[r2SCAN] AlNi6Mn (space group P4/mmm): shear modulus = 97.5 GPa, Young's modulus E = 250 GPa, Poisson's ratio ν = 0.28, crystallographic density Dx = 8.14 g/cc, K = 193 GPa, universal anisotropy index A^U = 1.3
[r2SCAN] Ba2PdAl3 (space group P63/mmc): R(450 nm) = 56 %, R(550 nm) = 48 %, R(633 nm) = 48 %, R(650 nm) = 48 %
[r2SCAN] Y2CaO4 (space group Cmcm), at 600 K: a-axis lattice thermal conductivity of a single 100 nm grain = 3.3 W m⁻¹ K⁻¹, b-axis κph within one 100 nm crystallite = 2.1 W m⁻¹ K⁻¹, lattice thermal conductivity along the c axis within a single 100 nm grain = 1.9 W m⁻¹ K⁻¹
[r2SCAN] AuNiFe2 (space group P4/mmm): ωp = 6.79 eV, root-mean-square Fermi velocity = 7.29 ×10⁵ m/s, resistivity–mean free path product (ρλ) = 9.13 ×10⁻¹⁶ Ω m², smallest intraband plasma frequency = 6.62 eV, largest intraband plasma frequency = 6.87 eV, product of resistivity and electron mean free path along the most favourable axis = 8.71 ×10⁻¹⁶ Ω m²